Calculated properties

O11 Te4 Y2 [C2/c, #15], at 300 K by DFT-r2SCAN → median speed of heat-carrying phonons along the highest-κ direction 2.1 km s⁻¹, κ-weighted median phonon lifetime for transport along the most conductive direction 10 ps
alpha-Hg₂MoO₄ [C2/c, #15], at 300 K by r2SCAN+rVV10 → median speed of heat-carrying phonons along the highest-κ direction 2.0 km s⁻¹, κ-weighted median phonon lifetime for transport along the most conductive direction 15 ps
Ca2CuZn2As3 [P63/mmc], at 300 K by DFT-r2SCAN → median vg (heat carriers, lowest-κ direction) 2.0 km s⁻¹, median τph (heat carriers, lowest-κ direction) 24 ps
scandium iodide (ScI₃) [R-3, #148], at 600 K by r2SCAN+rVV10 → median vg (heat carriers, lowest-κ direction) 1.0 km s⁻¹, median τph (heat carriers, lowest-κ direction) 7.4 ps
Ge1 P1 Sb1 [Pm, #6], at 600 K by r2SCAN+rVV10 → median vg (heat carriers, lowest-κ direction) 1.4 km s⁻¹, median τph (heat carriers, lowest-κ direction) 34 ps
Ba1 Ga2 S2 Se2 [Cccm, #66], at 600 K by r2SCAN+rVV10 → median vg (heat carriers, lowest-κ direction) 1.4 km s⁻¹, median τph (heat carriers, lowest-κ direction) 11 ps
bismuth manganese selenide (BiMnSe₃) [P2₁/m, #11], at 300 K by r2SCAN+rVV10 → median speed of heat-carrying phonons along the highest-κ direction 1.1 km s⁻¹, κ-weighted median phonon lifetime for transport along the most conductive direction 2.5 ps
B1 F3 O1 Sr1 [P2₁/c, #14], at 300 K by DFT-r2SCAN → median vg (heat carriers, lowest-κ direction) 1.7 km s⁻¹, median τph (heat carriers, lowest-κ direction) 2.6 ps